Computed values

Calculations on mobile holes (h⁺) in Ge₈Se₇S (P-1, #2) with r2SCAN with spin–orbit coupling (remark: The undoped crystal's own electrons and holes change the coefficient by 10 μV/K or more up to 10¹⁸ per cm³ at 900 K, and the second set's often at heavier doping and lower temperature too. Those values hang on the gap, and on giving electrons and holes the same relaxation time. r2SCAN usually makes a gap too narrow. HSE06 gives these bands a gap of 1.39 eV) yield a largest ratio of power factor to scattering time at room temperature with a thermopower of at least 100 μV/K in magnitude of 9.0 ×10¹⁰ W/(m K² s).
Calculations on holes in Y3AlO6 (R-3) with HSE06 with spin–orbit coupling yield a largest ratio of power factor to scattering time at room temperature of 17 ×10¹⁰ W/(m K² s), a largest ratio of power factor to scattering time at 600 K of 25 ×10¹⁰ W/(m K² s) and a largest ratio of power factor to scattering time at 900 K of 29 ×10¹⁰ W/(m K² s).
With HSE06 with spin–orbit coupling, we obtain for mobile holes (h⁺) in lanthanum gallium oxide (LaGaO₃) (I4/mcm, #140) a largest ratio of power factor to scattering time at room temperature of 48 ×10¹⁰ W/(m K² s), a largest ratio of power factor to scattering time at 600 K of 78 ×10¹⁰ W/(m K² s) and a largest ratio of power factor to scattering time at 900 K of 92 ×10¹⁰ W/(m K² s).
Calculations on mobile holes (h⁺) in Al₅O₃N₃ (Pmm2, #25) with HSE06 with spin–orbit coupling yield a largest ratio of power factor to scattering time at room temperature of 18 ×10¹⁰ W/(m K² s), a largest ratio of power factor to scattering time at 600 K of 24 ×10¹⁰ W/(m K² s) and a largest ratio of power factor to scattering time at 900 K of 28 ×10¹⁰ W/(m K² s).